Simulation summary

r2SCAN+rVV10 predicts that TlIF4 [Immm] has a unit cell volume (24 atoms) of 440.6 Å³.
HISS predicts that RuCu3Al3 [R3m] has a unit cell volume (hexagonal axes) of 285.6 Å³ and a number of atoms in the cell of 21.
DFT (r2SCAN) gives MnBa2Rb5Si2 [Amm2] a unit cell volume (Z = 4) of 2309 Å³.
PET-OMAD-S (machine-learned potential) gives HgCu2SiS2Se2 [Fmm2] a unit cell volume (Z = 4) of 650.5 Å³.
DFT (r2SCAN) predicts that AlIn2Ag4Ba [R-3m] has a unit cell volume (hexagonal axes) of 563.8 Å³, a number of atoms in the cell of 24 and a volume per atom of 23.49 Å³.
DFT (PBEsol) gives Al5InAs3Sb3 [P3m1] a unit cell volume of 323.3 Å³ and a number of atoms in the cell of 12.
DFT (r2SCAN) gives Sc2Si [P4/nmm] a unit cell volume (Z = 2) of 121.8 Å³ and a volume per atom of 20.30 Å³.
RPBE predicts that Mg3Al2Si3O12 [Ia-3d] has a unit cell volume (Z = 8) of 1590 Å³ and a volume per atom of 9.940 Å³.
GFN1-xTB (tight binding) gives TiS2 [P42/mnm] (remark: doubtful: it relaxed to a cell whose proportions differ from the given one's by over 8%) a unit cell volume (Z = 2) of 109.1 Å³.
DFT (r2SCAN) gives Hf3CAs [Cmcm] a unit cell volume (Z = 4) of 330.2 Å³.
MACE-MPA-0 (machine-learned potential) gives NaLaSn2O6 [P4/mmm] a unit cell volume of 135.9 Å³ and a number of atoms in the cell of 10.
DFT (r2SCAN) gives Sn2Ca5 [Cccm] a unit cell volume (28 atoms) of 910.6 Å³.
DFT (PBEsol) predicts that antifluorite Mg2Ge [Fm-3m] has a unit cell volume of 257.8 Å³, a number of atoms in the cell of 12 and a volume per atom of 21.48 Å³.
DFT (r2SCAN) gives AlGa4Sb5 [Cm] a unit cell volume of 579.4 Å³, a number of formula units Z of 2 and a volume per atom of 28.97 Å³.
DFT (PBEsol) gives HgMgTe2 [I-42d] a unit cell volume of 542.4 Å³ and a number of formula units Z of 4.
MACE-MPA-0 (machine-learned potential) predicts that Mg5STe4 [R3m] has a unit cell volume (hexagonal axes) of 959.2 Å³ and a number of atoms in the cell of 30.
AM05 predicts that InGaSb2O8 [P-1] has a unit cell volume (12 atoms) of 139.9 Å³.
r2SCAN+U predicts that VF3 [C2/c] has a unit cell volume of 200.8 Å³ and a number of atoms in the cell of 16.
r2SCAN+rVV10 predicts that Al5LiSb4Te2 [C2] has a unit cell volume (24 atoms) of 701.0 Å³.
r2SCAN+U predicts that TiAgO2 [Cmc21] has a unit cell volume of 2016 Å³ and a number of atoms in the cell of 160.
r2SCAN+U gives Rb2AgCeF6 [Fm-3m] a unit cell volume of 814.4 Å³ and a number of formula units Z of 4.
r2SCAN+rVV10 predicts that NaAuUSe3 [Cmcm] has a unit cell volume (24 atoms) of 593.8 Å³.
PET-OMAD-S (machine-learned potential) gives CaVCrB6 [Imm2] a unit cell volume of 166.4 Å³ and a number of formula units Z of 2.
r2SCAN+rVV10 gives Al2Se5 [C2/m] a unit cell volume (14 atoms) of 349.1 Å³.